At the DFT (r2SCAN) level, AgAu₇ [Fm3̄m] shows a closest Ag–Au contact distance of 2.91 Å and a nearest-neighbour spacing d(Au–Au) of 2.91 Å. At the DFT (r2SCAN) level, K₃MnSc₂S₆ [C2/m] shows a closest Mn–S contact distance of 2.44 Å, a closest Sc–S contact distance of 2.55 Å and a closest K–S contact distance of 3.08 Å. At the DFT (r2SCAN) level, Na₃Cd₂AsO₆ [C2/m] shows a closest As–O contact distance of 1.87 Å, a closest Cd–O contact distance of 2.29 Å and a closest Na–O contact distance of 2.31 Å. At the DFT (r2SCAN) level, Ti₄Zn₃Al₂ [C2/m] shows a nearest-neighbour spacing d(Zn–Zn) of 2.56 Å, a nearest-neighbour spacing d(Ti–Ti) of 2.73 Å and a closest Zn–Al contact distance of 2.75 Å. According to DFT (r2SCAN), murchisite (Cr₅S₆) [P3̄1c] has a closest Cr–S contact distance of 2.43 Å. At the r²SCAN+rVV10 level, In(IO₃)₃ [R3̄] shows a closest I–O contact distance of 1.81 Å and a closest In–O contact distance of 2.14 Å. According to r²SCAN+rVV10, PbTe₃ [P4/nmm] has a closest Pb–Te contact distance of 3.13 Å and a nearest-neighbour spacing d(Te–Te) of 3.18 Å. According to r²SCAN+rVV10, Ca₂Bi₁₀O₁₇ [Cm] has a closest Bi–O contact distance of 2.00 Å and a closest Ca–O contact distance of 2.35 Å. At the DFT (r2SCAN) level, Sr₂Pd₂ZnAl [Ibam] shows a closest Pd–Al contact distance of 2.53 Å, a closest Pd–Zn contact distance of 2.62 Å and a closest Sr–Pd contact distance of 3.26 Å. At the r²SCAN+rVV10 level, Ag₂SiSe₃ [Cmc2₁] shows a closest Si–Se contact distance of 2.23 Å and a closest Ag–Se contact distance of 2.59 Å. According to DFT (r2SCAN), Ta2MnAl3 [R-3m] has a closest Mn–Al contact distance of 2.51 Å and a closest Ta–Al contact distance of 2.95 Å. At the DFT (r2SCAN) level, Pt₂CuSn [P4/mmm] shows a closest Pt–Cu contact distance of 2.79 Å and a closest Pt–Sn contact distance of 2.79 Å.